Simulation summary

At the DFT-r2SCAN level, RbLi4Ag3F12 (space group Im-3) shows a formation energy of -2.23 eV/atom.

According to DFT-r2SCAN, tetragonal VNi5Ga4 (space group P4/mmm) has a mean field temperature of 204 K, a Curie Weiss temperature of 204 K and a magnon bandwidth of 113 meV.

According to DFT-r2SCAN, orthorhombic HgZn3O4 (space group Pmn2_1) has an energy above hull of 54 meV/atom, a cohesive energy of 3.30 eV/atom, a density of 7.33 g/cm³ and a formation energy with spin-orbit coupling of -1.273 eV/atom.

At the r2SCAN+rVV10 level, Rb3KNp2Te6 (space group C2/m) shows an energy above hull of 58 meV/atom, a cohesive energy of 3.59 eV/atom, a density of 5.36 g/cm³ and a formation energy with spin-orbit coupling of -1.229 eV/atom.

At the DFT-HSE06 level, tetragonal Ag2BeGeSe4 (space group I-4) shows a calculated least direct gap of 1.69 eV and a calculated band gap with spin-orbit coupling of 1.64 eV.

At the PET-MAD-S 1.6 (machine-learned potential) level, tetragonal Rb2PdF5 (space group P4/mmm) shows a lowest optical phonon at the zone centre (negative if imaginary) of 59.59 cm⁻¹.

At the DFT-r2SCAN level, a (001)-oriented orthorhombic ZrRhGe surface (space group Pnma) (Rh-terminated, with Ge beneath) shows an outer atoms move out from slab middle (Rh) of -0.25 Å.

According to r2SCANh, W3MoTe12O48 (space group P-1) has a formation energy of -1.22 eV/atom.

According to DFT-r2SCAN, RhF4 (space group Fdd2) has a gap slope with pressure of -20.6 meV/GPa, a calculated gap slope with log volume of 0.65 eV, a calculated least direct gap slope with log volume of 0.18 eV, a log moment slope with log volume of 0.03 and a hydrostatic bulk modulus of 31.6 GPa.

According to r2SCAN+rVV10, monoclinic Cs3UNp2Se6 (space group C2/m) has a mean Bader charge (Cs) of 0.77 e, a mean Bader charge (U) of 1.86 e, a mean Bader charge (Np) of 1.79 e and a mean Bader charge (Se) of -1.29 e.

At the DFT-r2SCAN level, monoclinic Hf2CuP (space group P2_1/m) shows an elastic constant (C11) of 309 GPa, an elastic constant (C12) of 105 GPa, an elastic constant (C13) of 92.8 GPa, an elastic constant (C22) of 291 GPa, an elastic constant (C23) of 124 GPa and an elastic constant (C33) of 255 GPa.

According to r2SCAN+rVV10, triclinic SiAsSe (space group P-1) has a net magnetic moment of 0.00 μB/atom.

According to DFT-r2SCAN, a (11-1)-oriented monoclinic BeP2 surface (space group C2/c) (Be3P3-terminated, with BeP5 beneath, from the bulk band edges) has a surface ionization energy of 5.09 eV.

According to DFT-HSE06, S vacancy in Ge5Te4S (space group Imm2) (remark: further charges may be stable) has a transition level above valence band (0/-1) of 0.00 eV, a transition level below conduction band (0/-1) of 0.55 eV, a transition level above valence band (-1/-2) of 0.00 eV and a transition level below conduction band (-1/-2) of 0.55 eV.

At the DFT-r2SCAN level, hexagonal Er2Ni12P7 (space group P-6) shows an absorption of a small sphere in water (400 to 700 nm) of 18 μm²/μm³ and an absorption of a small sphere in water (700 to 1350 nm) of 6.3 μm²/μm³.

At the optB88-vdW level, rhombohedral KBiHf2O6 (space group R3) shows a calculated smallest direct gap of 3.186 eV.